Computed values

compound; symmetry; functional; cell volume V [Å³]; number of atoms in the cell
IrPt3B2; Pm; r²SCAN; 76.62; 6
Xe; Fm-3m; r²SCAN+D3(BJ); 244.6; 4